Sr2CoGe2O7 [P-421m], (100) surface, ending in half a plane of CoO over O by r2SCAN+U → outward displacement of the outermost Co atoms relative to the slab centre -0.58 Å, outward displacement of the outermost O atoms relative to the slab centre -0.69 Å
Sr2Ti6O13 [C2/m], (100) surface, ending in half a plane of O over Sr by r2SCAN+U → outward displacement of the outermost O atoms relative to the slab centre -0.15 Å